formula  symmetry  case  theory  remark  result
ordered K0.5Li0.5F  C2/c  -  r2SCAN meta-GGA  -  G-modulus 16 GPa; Young's modulus (Y) 43 GPa
MgHgS2  Pna21  -  r2SCAN meta-GGA  signs depend on the cell's orientation  piezoelectric strain constant d15 -20.1 pC/N; piezoelectric strain constant d24 -17.2 pC/N; piezoelectric strain constant d31 -5.8 pC/N; piezoelectric strain constant d32 -5.6 pC/N; piezoelectric strain constant d33 10.2 pC/N
Ru2Si2Y  I4/mmm  -  r2SCAN meta-GGA  -  unscreened Drude plasma energy 4.67 eV; unscreened plasma energy (minimum over polarisation directions) 4.21 eV; lowest-energy plasmon 18.24 eV; opaque-surface solar absorptance α_sol 48 %; visible light transmission (VLT) through a 10 nm film 30 %; spectral extent of optical hyperbolicity 0.00 eV
Nb2Rh2InSb  I-42d  holes  r2SCAN+SOC  The undoped crystal's own electrons and holes change the coefficient by 10 μV/K or more up to 10¹⁸ per cm³ at 600 K and up to 10¹⁹ at 900 K, and the second set's often at heavier doping and lower temperature too. Those values hang on the gap, and on giving electrons and holes the same relaxation time. HSE06 gives these bands a gap of 0.82 eV  (PF/τ)_max (300 K, abs(S) ≥ 100 μV/K) 5.7 ×10¹⁰ W/(m K² s)